1. RbGaAs$_{2}$O$_{7}$ (P$\bar{1}$): DFT-r2SCAN mean atoms-in-molecules (AIM) charge on Rb 0.89 e, mean atoms-in-molecules (AIM) charge on Ga 2.12 e, mean atoms-in-molecules (AIM) charge on As 2.83 e, mean atoms-in-molecules (AIM) charge on O -1.24 e
2. Cd$_{4}$Te$_{3}$S (P3m1): r²SCAN+rVV10 modulus of elasticity in shear 13 GPa, tensile modulus 36 GPa
3. orthorhombic Zr$_{2}$WO$_{4}$(PO$_{4}$)$_{2}$, C replacing O, Wyckoff position 8d at (0.07, 0.35, 0.87): r²SCAN with HSE06 band edges (-1/-2) defect level above the top of the valence band 3.97 eV, (-1/-2) defect level below the bottom of the conduction band 1.30 eV
4. K$_{4}$CdAs$_{2}$ (R$\bar{3}$m): r²SCAN and r²SCAN+rVV10 ω$_{LO}$,max 276 1/cm